Crystal  Space group  Functional  Remark  Result
TiCoPtZn  F-43m, no. 216  GAM  not the ground state  conventional cell volume 225.7 Å³; number of formula units Z 4
Hg5ZnSe3Te3  Cm, no. 8  Stillinger-Weber (force field)  -  cell volume (24 atoms) 717.5 Å³; volume per atom 29.90 Å³
CdB2  P6/mmm, no. 191  DFT-PBEsol  -  cell volume V 32.61 Å³; number of atoms in the cell 3
PtCuGaZn  F-43m, no. 216  DFT-HSE06  -  volume of the unit cell (Z = 4) 223.4 Å³; volume per atom 13.96 Å³
Mo2S3Se  P2/m, no. 10  MACE-MPA-0+D3(BJ) (machine-learned potential)  -  conventional cell volume 219.9 Å³; number of formula units Z 2
Ag4CuAu3As4  I-42m, no. 121  DFT-HSE06  -  conventional cell volume 447.0 Å³; number of atoms in the cell 24
rutile MoO2  P42/mnm  PET-OMat-S (machine-learned potential)  -  unit cell volume (Z = 2) 71.89 Å³
Zr2Ru3SiTe  R3m, no. 160  DFT-r2SCAN  -  unit-cell volume (hexagonal axes) 364.1 Å³; number of formula units Z 3
MoSBr  F-43m  DFT-r2SCAN  -  unit-cell volume (Z = 16) 1007 Å³; volume per atom 20.98 Å³
PSe2  C2, no. 5  optPBE-vdW  -  volume of the unit cell 670.1 Å³; number of formula units Z 8
La2PtAlSi2  Imm2  revPBE  -  unit cell volume (12 atoms) 276.6 Å³
Rb2Li2SiO4  C2/m, no. 12  optB88-vdW  -  unit cell volume (Z = 2) 217.9 Å³
Mn3Co20C6  Fm-3m  DFT-PBE  -  unit cell volume (116 atoms) 1103 Å³
ordered W0.25Mo0.75  Fm-3m, no. 225  DFT-r2SCAN  -  unit cell volume 251.2 Å³; number of atoms in the cell 16
TiAlN2  P3m1, no. 156  MACE-MPA-0 (machine-learned potential)  doubtful: it relaxed to a cell whose proportions differ from the given one's by over 8%  unit cell volume 44.78 Å³; number of atoms in the cell 4
La3NbBi5  P63/mcm  PET-OMat-S (machine-learned potential)  -  volume of the conventional unit cell 544.2 Å³; number of formula units Z 2
tetragonal barium yttrium tantalate  -  DFT-r2SCAN  -  cell volume V (Z = 2) 301.8 Å³
Sc4NO3  Pm-3m, no. 221  DFT-HSE06  -  conventional cell volume 87.57 Å³; number of atoms in the cell 8
ordered CuInTe0.5S1.5  C2, no. 5  optPBE-vdW  -  unit cell volume 389.5 Å³; number of atoms in the cell 16; volume per atom 24.34 Å³
TiMnZnGa  Pmmm, no. 47  DFT-r2SCAN  -  conventional cell volume (4 atoms) 59.20 Å³
Hg3Te2S  P3m1, no. 156  r2SCAN+rVV10  -  cell volume V (6 atoms) 189.8 Å³; volume per atom 31.63 Å³
ZnIn2SeS3  P2/m  DFT-r2SCAN  -  unit cell volume 341.7 Å³; number of atoms in the cell 14
CaZn3Pt4O12  Im-3  DFT-r2SCAN  -  unit cell volume (Z = 2) 432.8 Å³; volume per atom 10.82 Å³
h-ScN  P63/mmc  PET-MAD-S 1.6+D3(BJ) (machine-learned potential)  -  volume of the conventional unit cell 52.64 Å³; number of atoms in the cell 4
ZrFe3Co2  Imm2, no. 44  MS1  -  unit cell volume 156.3 Å³; number of formula units Z 2
Fe3TiO6  P-1  r2SCAN+U  -  volume of the conventional unit cell (Z = 2) 207.4 Å³; volume per atom 10.37 Å³
Pd3S8  R-3, no. 148  r2SCAN+rVV10  -  volume of the conventional unit cell (hexagonal axes, Z = 3) 594.7 Å³
Ti2VFe5B2  P4/mbm, no. 127  DFT-r2SCAN  -  unit-cell volume (Z = 2) 207.0 Å³
NiAl2B2  P4/mbm, no. 127  DFT-r2SCAN  -  volume of the conventional unit cell (Z = 2) 96.38 Å³; volume per atom 9.638 Å³
LaAuGe  P6_3mc, no. 186  DFT (LDA)  -  unit cell volume (6 atoms) 135.0 Å³; volume per atom 22.49 Å³
ScAlO3 (scandium aluminate)  Cm, no. 8  DFT-PBEsol  -  unit-cell volume 213.3 Å³; number of formula units Z 4
K2NiF4-type CaNdAlO4  I4mm, no. 107  DFT-r2SCAN  -  volume of the conventional unit cell (Z = 2) 164.4 Å³